First-principles data

Compound & Space group & Functional & Remark & Result \\
\hline
SrGa2S2Se2 & Cccm & HSE12 & - & unit cell volume 716.5 Å³; number of formula units Z 4 \\
alpha-TiNBr & - & r²SCAN+D3 & - & cell volume V (Z = 2) 109.1 Å³ \\
ZrS3 & P21/m & r²SCAN+D3(BJ) & - & cell volume 166.5 Å³; number of atoms in the cell 8 \\
Rh8Ag & I4/mmm & SevenNet-0 (machine-learned potential) & doubtful: it relaxed to a cell whose proportions differ from the given one's by over 8% & cell volume V 264.2 Å³; number of atoms in the cell 18 \\
In2SeBr4 & I4/mmm & MACE-MPA-0 (machine-learned potential) & - & unit cell volume 517.7 Å³; number of formula units Z 2 \\
CsScW2O8 & P-3m1 & r2SCAN & - & unit-cell volume 240.4 Å³; number of formula units Z 1 \\
CuCr4VS8 & Pmma & r2SCAN & - & cell volume V 495.3 Å³; number of formula units Z 2 \\
Si2CSn & Fmm2 & r2SCAN & - & cell volume V 298.7 Å³; number of atoms in the cell 16 \\
Na2TaNbO6 & R3 & SevenNet-l3i5 (machine-learned potential) & - & unit cell volume (hexagonal axes, 30 atoms) 372.1 Å³ \\
Ca4SbBr5 & C2/m & PET-OMat-S (machine-learned potential) & - & cell volume V 693.6 Å³; number of atoms in the cell 20 \\
Al5N2P2Sb & R3m & N12 & - & unit-cell volume (hexagonal axes, Z = 3) 491.6 Å³ \\
InGaAlN3 & P63mc & PET-OMat-S (machine-learned potential) & - & conventional cell volume (Z = 2) 153.0 Å³ \\
Cs7CuPb8 & Pa-3 & r²SCAN+rVV10 & - & volume of the unit cell (64 atoms) 2983 Å³ \\
RbVCl6 & C2/m & PET-OMat-S (machine-learned potential) & doubtful: it relaxed to a cell whose proportions differ from the given one's by over 8% & volume of the unit cell (Z = 2) 515.4 Å³; volume per atom 32.21 Å³ \\
Ba5SeS3Te & Cm & r2SCAN & - & unit cell volume 720.0 Å³; number of formula units Z 2; volume per atom 36.00 Å³ \\
MgHfN2 & R-3m & HSE06 & - & unit-cell volume (hexagonal axes) 134.4 Å³; number of formula units Z 3; volume per atom 11.20 Å³ \\